Calculated properties

With r2SCAN meta-GGA, we obtain for the (110) surface plane of BaPt(PO4)2 (C2/m, #12) (terminated by O over P, O and 2 O, from the bulk band edges) a surface electron affinity of 6.56 eV.
With WC, we obtain for the (110) surface of Pb3Sn2S3Se2 (I4mm) (8.9 Å film) a surface electron affinity of 3.56 eV.
Calculations on the (10-11) surface plane of Ba3Sc2WO9 (P-3m1, #164) (terminated by half a plane of BaO over ScO2, from the bulk band edges) with HSE06 hybrid DFT yield a surface electron affinity of 1.74 eV.
Calculations on the (011) surface plane of AgVTeO5 (P21/c, #14) (terminated by AgO over Te and O, from the bulk band edges) with HSE06 hybrid DFT yield a surface electron affinity of 2.71 eV.
Calculations on the (11-20) surface plane of ordered In0.5Al0.5As0.25Sb0.75 (P3m1, #156) (6.6 Å thick) with DFT-LDA yield a surface electron affinity of 4.43 eV.
With HSE06 hybrid DFT, we obtain for the (110) surface of BaFeN2 (Cmce) (ending in BaN over N, from the bulk band edges) a surface electron affinity of 2.28 eV.
With r2SCAN meta-GGA, we obtain for the (11-20) surface plane of KTlI2 (R-3m, #166) (12.3 Å thick) a surface electron affinity of 2.14 eV.
With r2SCAN meta-GGA, we obtain for the (001) surface plane of CaMn2P2 (I4/mmm, #139) (terminated by half a plane of Ca over P, from the bulk band edges) a surface electron affinity of 1.73 eV.
Calculations on the (11-20) surface plane of SrNiF6 (R-3m, #166) (terminated by 2 F over SrNiF2, from the bulk band edges) with HSE06 hybrid DFT yield a surface electron affinity of 7.02 eV.
With HSE06 hybrid DFT, we obtain for the (101) surface of Cs2Li2GeO4 (P-1) (ending in Li over 2 Cs, from the bulk band edges) a surface electron affinity of -0.84 eV.
Calculations on the (10-10) surface plane of Ba3FeN3 (P63/m, #176) (terminated by Ba over N, from the bulk band edges) with HSE06 hybrid DFT yield a surface electron affinity of 1.58 eV.
With HSE06+D3(BJ), we obtain for a 2D sheet of neptunium triiodide (NpI3) (Cmcm, #63) (1-layer) a surface electron affinity of 3.71 eV.
With HSE06 hybrid DFT, we obtain for the (021) surface plane of K3Zr(SO4)F5·H2O (P21/c, #14) (terminated by H (out of K2FH) over O (out of OF), K, H, F (out of OF), OF, KOF, OF, K2F (out of K2FH) and S, from the bulk band edges) a surface electron affinity of 0.42 eV.
Calculations on the (112) surface of MgCdSe2 (P-4m2) (ending in MgCdSe2 over MgCdSe2, from the bulk band edges) with HSE06 hybrid DFT yield a surface electron affinity of 4.07 eV.
Calculations on the (103) surface plane of lithium cuprate (Li2CuO2) (Immm, #71) (terminated by Li over O, from the bulk band edges) with HSE06 hybrid DFT yield a surface electron affinity of 1.84 eV.
Calculations on the (0001) surface plane of ilmenite-type zinc metastannate (R-3, #148) (terminated by Zn over 3 O, from the bulk band edges) with r2SCAN meta-GGA yield a surface electron affinity of 4.82 eV.
Calculations on the (001) surface of CsNaMoO4·2H2O (P212121) (ending in O over O and H, from the bulk band edges) with HSE06 hybrid DFT yield a surface electron affinity of 1.90 eV.
Calculations on the (001) surface plane of Si2BP (I-42d, #122) (terminated by BP over 2 Si, from the bulk band edges) with HSE06 hybrid DFT yield a surface electron affinity of 4.44 eV.
With r²SCAN+U, we obtain for the (0001) surface plane of CoTiWO6 (P-31c, #163) (terminated by half a plane of Co over 3 O, from the bulk band edges) a surface electron affinity of 4.08 eV.
Calculations on the (10-11) surface plane of ordered Sr3.5Ca0.5PtO6 (R32, #155) (terminated by O over 2 Sr, from the bulk band edges) with r2SCAN meta-GGA yield a surface electron affinity of 0.23 eV.
Calculations on the (0001) surface plane of SrAg2Te2 (P-3m1, #164) (terminated by Ag over Te, from the bulk band edges) with r²SCAN+rVV10 yield a surface electron affinity of 3.59 eV.
Calculations on the (110) surface plane of Ag3PdF7 (Cm, #8) (terminated by F over Ag, F and F, from the bulk band edges) with HSE06 hybrid DFT yield a surface electron affinity of 5.56 eV.
With HSE06 hybrid DFT, we obtain for the (101) surface plane of SrAgTeF (P4/nmm, #129) (terminated by Sr over AgF, from the bulk band edges) a surface electron affinity of 1.45 eV.
Calculations on the (100) surface plane of half-Heusler TiIrSb (terminated by half a plane of Ir over TiSb, from the bulk band edges) with HSE06 hybrid DFT yield a surface electron affinity of 3.03 eV.
With r2SCAN meta-GGA, we obtain for the (30-1) surface plane of ordered Cd0.5Zn0.5S (Cm, #8) (terminated by Cd2Zn2S3 over S, from the bulk band edges) a surface electron affinity of 4.39 eV.
Calculations on the (310) surface of Mg3ZnO4 (Pm-3m) (ending in half a plane of Mg2O2 over MgZnO2, from the bulk band edges) with r2SCAN meta-GGA yield a surface electron affinity of 1.50 eV.
Calculations on the (210) surface of Sb3O4Cl (P2/c) (ending in SbOCl over Sb, from the bulk band edges) with r2SCAN meta-GGA yield a surface electron affinity of 3.02 eV.
With HSE06 hybrid DFT, we obtain for the (10-12) surface plane of LaCrTeO6 (P-31c, #163) (terminated by 2 O over 2 O and CrTe, from the bulk band edges) a surface electron affinity of 2.81 eV.
Calculations on the (102) surface plane of BaPr2ZnO5 (I4/mcm, #140) (terminated by Pr over O, from the bulk band edges) with HSE06 hybrid DFT (remark: 4f levels left out) yield a surface electron affinity of 0.41 eV.
With HSE06 hybrid DFT, we obtain for the (110) surface plane of ordered CuIn0.5Ga0.5TeSe (C2, #5) (terminated by Te over In, from the bulk band edges) a surface electron affinity of 4.19 eV.
With HSE06 hybrid DFT, we obtain for the (110) surface plane of ordered AgAlTe1.5Se0.5 (C2, #5) (terminated by Ag over Te, from the bulk band edges) a surface electron affinity of 3.54 eV.
Calculations on the (10-1) surface plane of Rb3NaTiO4 (P21/c, #14) (terminated by Na over Rb, from the bulk band edges) with r2SCAN meta-GGA yield a surface electron affinity of 0.00 eV.